First-principles data

Calculations on Ni₃Mo₂O₈(TeO₃) in C2/m, #12 with DFT (r2SCAN) yield a net magnetisation of 0.00 μB per formula unit.

Calculations on KPuCO5 in P63/mmc with hybrid DFT (HSE06) (remark: other calculations of this phase find no net moment) yield a total magnetization per formula unit of 3.00 Bohr magnetons.

With DFT (r2SCAN), we obtain for Hf₂FeNiAs₂ in I4̄2d, #122 a net moment of 0.00 μB/formula unit.

Calculations on Fe₇Ga in Fm3̄m, #225 with r²SCAN+rVV10 yield a net magnetic moment of 18.83 μB/formula unit.

With DFT (r2SCAN), we obtain for InAlN₂ in I4̄2d, #122 a net magnetisation of 0.00 μB per formula unit.

With DFT (r2SCAN), we obtain for Fe₃ZnSb₈ in P2/m, #10 a magnetic moment per formula unit of 0.71 μB.

Calculations on MgPo₂ in P4₂/mnm, #136 with rev-vdW-DF2 yield a net moment of 0.00 μB/formula unit.

Calculations on dehydrated hemimorphite (Zn₄Si₂O₇(OH)₂) with DFT (r2SCAN) yield a magnetic moment of 0.00 μB per formula unit.

With DFT (r2SCAN), we obtain for Y5Pt3 in P63/mcm a magnetic moment per formula unit of 0.00 μB.

Calculations on W₂VSnSe₈ in P3m1, #156 with DFT-LDA (remark: another spin order may be lower) yield a magnetic moment per formula unit of 0.81 μB.

Calculations on WNi₇ in Fm3̄m, #225 with DFT (PBEsol) (remark: another spin order may be lower) yield a total spin moment per formula unit of 1.16 μB.

With r²SCAN+U, we obtain for SrFe₂O₄ in Pnma, #62 a magnetic moment per formula unit of 0.00 μB.

With EV93, we obtain for FeCdGe₂As₄ in I4̄, #82 (remark: another spin order may be lower) a net magnetic moment of 3.76 μB/formula unit.

Calculations on MgPt₃O₆ in R3, #146 with hybrid DFT (HSE06) (remark: the magnetic order is undecided) yield a magnetic moment of 0.00 μB per formula unit.

Calculations on HgTi4TaF4 in R3m with r²SCAN+rVV10 yield a net moment of 0.00 μB/formula unit.

Calculations on HgO in P4₁22, #91 with r²SCAN+D4 yield a magnetic moment of 0.00 μB per formula unit.